| formula | space group | system | functional | remark | result |
|---|---|---|---|---|---|
| CsCu2Cl2I | P2_1/m | - | MACE-MPA-0 (machine-learned potential) | - | volume 31.4 Å³/atom |
| C12H8FeMoN2O4 | P2_1/m | - | r2SCAN+rVV10 | - | nearest neighbours (H–C) 1.08 Å; nearest neighbours (N–C) 1.33 Å; nearest neighbours (C–C) 1.36 Å; nearest neighbours (Mo–O) 1.72 Å; nearest neighbours (Fe–O) 1.95 Å |
| Cu(111) covered by PdCoO2(0001) | - | - | r2SCAN+rVV10 | - | work of separation 4.24 J/m²; shortest distance across 2.37 Å; contact potential -0.494 eV |
| FeAg8 | I4/mmm | - | DFT-PBEsol | - | density 10.47 g/cm³; mean distance to the nearest neighbour 2.805 Å; lattice constant a 8.547 Å; lattice constant c 3.991 Å; mean distance from the Ag site to its 12 nearest neighbours 2.844 Å |
| Sn4SeTe3 | Cmmm | neutral Se vacancy, 32-atom cell, from the pure elements | PET-OMat-S (machine-learned potential) | - | formation energy 2.07 eV |
| carbon dioxide | P4_2/mnm | - | r2SCAN+rVV10 | - | mean Bader basin volume (C) 4.4 Å³; mean Bader basin volume (O) 18.0 Å³ |
| Pd3AuSn | C2/c | - | DFT-r2SCAN | - | formation energy -0.36 eV/atom |
| RuBe4Al | F-43m | - | isotropic Eliashberg theory in r2SCAN | - | superconducting temperature by isotropic Eliashberg theory in r2SCAN 0.6 K |
| GaNbO4 | Cmmm | - | DD-RSH-CAM | - | calculated smallest direct gap 4.202 eV |
| RaZn3Se4 | P3_121 | - | r2SCAN+rVV10 | - | shear modulus 25 GPa; Young's modulus 65 GPa |
| Ni4V2Ge5 | Ibam | +2% uniaxial strain along [100] | DFT-r2SCAN | - | density of states within about 0.4 eV of the Fermi level 0.642 states/eV per atom; energy relative to the unstrained cell 3.308 meV/atom; uniaxial stress, positive in tension 3.854 GPa |
| Sn3Se4 | R-3m | - | r2SCAN+rVV10 | - | interband ε2 (3 eV) 21; interband ε2 (5 eV) 9.1 |
| Ag4Au3In2 | C2/m | - | DFT-r2SCAN | - | nearest neighbours (Ag–Ag) 2.88 Å; nearest neighbours (Au–In) 2.89 Å |
| tantalum arsenide | I4_1md | temp. 300 K | DFT-r2SCAN | metallic, and in good metals electrons carry most of the heat; the lattice part leaves out scattering by electrons, so may be too high | lattice thermal conductivity 33 W/(m K); isotopically pure lattice thermal conductivity 33 W/(m K); lattice thermal conductivity in 100 nm grains 15 W/(m K); lattice thermal diffusivity 15 mm²/s; isochoric heat capacity 2.22 MJ/(m³ K); heat capacity weighted anharmonic linewidth percent of frequency 0.28 |
| FeCu4S4 | I-42m | under 4.5 GPa | DFT-PBEsol | - | lowest optical phonon at the zone centre (negative if imaginary) 77.44 cm⁻¹ |
| NbGe6 | P-1 | - | DFT-r2SCAN | - | volume 20.3 Å³/atom |
| zirconium diarsenide | Pnma | - | DFT-r2SCAN | - | resistivity rise at 300 K 0.37 % per K; resistivity at 77 K 7.3 μΩ cm; resistivity of 8nm wire along best of three axes at 300 K 82 μΩ cm; current weighted mean free path at 300 K 16 nm; Drude lifetime at 300 K 28 fs; electronic thermal conductivity by Wiedemann Franz at 300 K 14 W/(m K) |
| Lu2Cu(SO4)2(TeO3)2 | P-1 | - | r2SCAN+U | - | energy above hull 0.0 meV/atom; density 5.38 g/cm³; formation energy with spin-orbit coupling -2.055 eV/atom |
| Np3Te4 | I-43d | - | DFT-PBEsol | - | largest spin moment on one atom 3.900 μB |
| Ca2Ir2Sn2B | C2/m | - | DFT-r2SCAN | - | plasma frequency 3.29 eV; rms Fermi velocity 5.33 ×10⁵ m/s; resistivity times mean free path 27.9 ×10⁻¹⁶ Ω m²; lowest plasma frequency 1.83 eV; highest plasma frequency 4.08 eV; resistivity times mean free path along best axis 18.3 ×10⁻¹⁶ Ω m² |
| BaMg5P4 | P-3m1 | - | DFT-r2SCAN | - | shear modulus 32 GPa; Young's modulus 81 GPa |
| BaMnGa3 | Pm-3m | - | DFT-r2SCAN | - | interband ε2 (0.5 eV) 30; interband ε2 (0.75 eV) 29; interband ε2 (1 eV) 21; interband ε2 (1.25 eV) 22; interband ε2 (1.5 eV) 17; interband ε2 (2 eV) 16 |
| amorphous AsTeSe (atomic ratio As:Te:Se = 17:64:19) | - | - | r2SCAN+rVV10 | a learned potential made the glass; its conductivities tend to be high | Cahill-Pohl minimum thermal conductivity at 300 K 0.23 W/(m K); Cahill-Pohl minimum thermal conductivity at high temperature 0.23 W/(m K); longitudinal speed of sound 2.13 km/s; transverse speed of sound 1.14 km/s |
| Cm2O3 | P-3m1 | - | DFT-r2SCAN | - | distance to the next valence band of its spin 0.00 eV |